Calculated properties

Ti4Rh3Cu4 [Immm] | r²SCAN | unit cell volume: 302.9 Å³ | number of atoms in the cell: 22 | volume per atom: 13.77 Å³
monoclinic MnFe3 [C2/m, #12] | MEAM (force field) | unit cell volume: 95.44 Å³ | number of atoms in the cell: 8 | volume per atom: 11.93 Å³
triclinic CdGa2Se3Te [P1, #1] | r²SCAN | volume of the conventional unit cell: 194.7 Å³ | number of formula units Z: 1
orthorhombic Ir5Pt [Cmmm, #65] | r²SCAN | conventional cell volume (12 atoms): 172.6 Å³
zinc-blende GaP [F-43m, #216] | PBE | cell volume (8 atoms): 166.5 Å³
tetragonal Ta2Fe5SiB2 [P4/mbm, #127] | r²SCAN | cell volume (Z = 2): 209.4 Å³ | volume per atom: 10.47 Å³
rhombohedral Sb3Ga2N4As [R3m, #160] | SevenNet-l3i5 (machine-learned potential) | cell volume (hexagonal axes): 595.9 Å³ | number of atoms in the cell: 30
tetragonal LaMnSiB3 [I4/mmm, #139] | r²SCAN | unit-cell volume (Z = 4): 327.6 Å³
monoclinic Ta3Nb3As3Sb2P [C2, #5] | r²SCAN | unit cell volume: 442.9 Å³ | number of formula units Z: 2
tetragonal Rb4Si5O12 [P-4, #81] | r2SCAN+rVV10 | unit cell volume: 334.9 Å³ | number of formula units Z: 1
orthorhombic MgMn2Hg2Te5 [Imm2, #44] | MACE-MPA-0 (machine-learned potential) (remark: not the ground state) | unit cell volume (20 atoms): 696.6 Å³
B2 MgAg [Pm-3m] | SevenNet-l3i5 (machine-learned potential) | unit-cell volume: 37.12 Å³ | number of formula units Z: 1 | volume per atom: 18.56 Å³
WO2 [R3m] | r2SCAN+rVV10 | volume of the unit cell (hexagonal axes): 101.6 Å³ | number of atoms in the cell: 9 | volume per atom: 11.28 Å³
Na2UO4 [P2/m] | r2SCAN+rVV10 | volume of the unit cell (Z = 9): 943.7 Å³ | volume per atom: 14.98 Å³
tetragonal ZrNbVN [P4mm, #99] | PBEsol | unit-cell volume (Z = 2): 110.8 Å³ | volume per atom: 13.86 Å³
hexagonal KAs4O6I [P6/mmm, #191] | PBEsol | unit-cell volume: 222.0 Å³ | number of atoms in the cell: 12 | volume per atom: 18.50 Å³
TiTaO4 [P-4m2] | PBEsol | unit cell volume: 60.38 Å³ | number of formula units Z: 1
Bi-I | PBE+rVV10L | unit cell volume (hexagonal axes, 6 atoms): 213.5 Å³ | volume per atom: 35.58 Å³
orthorhombic MgGeAs2 [Pna21, #33] | r2SCAN-L | cell volume V: 395.7 Å³ | number of formula units Z: 4
C14 TaMn2 | revTPSS | unit cell volume: 154.3 Å³ | number of atoms in the cell: 12
β-KBiS2 | PBEsol | volume of the conventional unit cell (hexagonal axes): 318.0 Å³ | number of atoms in the cell: 12
NiAl7 [I4/mmm] | r²SCAN | unit cell volume (16 atoms): 237.5 Å³
Mg2ZrRh4Ga [P4/mmm] | r²SCAN | cell volume (Z = 1): 119.8 Å³ | volume per atom: 14.98 Å³
tetragonal Ru2NiAl [P4/mmm, #123] | LDA | unit-cell volume: 48.93 Å³ | number of formula units Z: 1